AsBaBrYb [#160] by HSE → computed VBM–CBM gap 1.08 eV
CaPbSr2Te4 [#10], +1.5% strain applied along the [001] axis by GW (G₀W₀@r2SCAN) → computed VBM–CBM gap 2.95 eV
Cs2F5Hg [#123] by DFT-LDA → computed VBM–CBM gap 0.00 eV
AgNbRb2S4, film with its surfaces parallel to the (010) planes, thickness ≈ 14 Å, Se substituted for the outermost S by HISS+SOC → computed VBM–CBM gap 2.63 eV
Ba2O16Zr7 [#148] by DD-r2SCANH with spin-orbit coupling → computed VBM–CBM gap 6.21 eV
Cr2GaN [#194] by r²SCAN → computed VBM–CBM gap 0.00 eV
Cu2InMnSe4 [#121] by HSE → computed VBM–CBM gap 0.00 eV
O7Ta2W [#14] by r2SCAN+rVV10 → computed VBM–CBM gap 0.00 eV